Simulation summary

Crystal	Symmetry	System	Method	Remark	Result
MnAl2 intermetallic	C2/c	-	r2SCAN	-	mean Bader basin volume V_Bader of Mn 17.4 Å^3; mean Bader basin volume V_Bader of Al 12.5 Å^3
Ag5Au intermetallic	Amm2	-	r2SCAN	-	elastic stiffness constant C44 27.4 GPa; elastic stiffness constant C55 25.4 GPa; elastic stiffness constant C66 25.1 GPa
bismuth scandium sulfide (Bi3ScS6)	P21/m	hole-type charge carriers	r2SCAN with spin–orbit coupling	The undoped crystal's own electrons and holes change the coefficient by 10 μV/K or more up to 10¹⁹ per cm³ at 900 K, and the second set's often at heavier doping and lower temperature too. Those values hang on the gap, and on giving electrons and holes the same relaxation time. r2SCAN usually makes a gap too narrow. HSE06 gives these bands a gap of 1.07 eV	absolute Seebeck coefficient S(T = 300 K) at doping level N = 1e+18 cm⁻³ 516 μV K⁻¹; absolute Seebeck coefficient S(T = 300 K) at doping level N = 1e+19 cm⁻³ 320 μV K⁻¹; absolute Seebeck coefficient S(T = 300 K) at doping level N = 1e+20 cm⁻³ 140 μV K⁻¹; absolute Seebeck coefficient S(T = 300 K) at doping level N = 1e+21 cm⁻³ 35 μV K⁻¹
Y4Co3Zn intermetallic	Pmm2	under biaxial strain of -0.5% in the (010) plane	PBEsol	-	mean atomic volume 20.1 Å³/atom
lanthanum iridium copper silicide (La2Ir3CuSi4)	P-4m2	-	r2SCAN	-	volume-normalised absorption cross-section of a small spherical particle in water over 400–700 nm 23 μm²/μm³; volume-normalised absorption cross-section of a small spherical particle in water over 700–1350 nm 5.3 μm²/μm³
Pu2BrCl4	R-3m	-	r2SCAN+U	-	real part of the dielectric constant at a wavelength of 633 nm 4.0; ε2 at 633 nm 0.32
magnesium zinc oxide (Mg3Zn4O7)	R3m	-	r2SCAN+D3(BJ)-ATM	-	mean high-frequency relative permittivity 3.614; long-wavelength refractive index n∞ averaged over polarisation directions 1.901
β-Si3N4	P63/m	Mg on Si's site next to Ti on Si's site	PBE0	the host may rearrange around Mg_Si–Ti_Si(+1)	ε(+1/0) − Ev 0.54 eV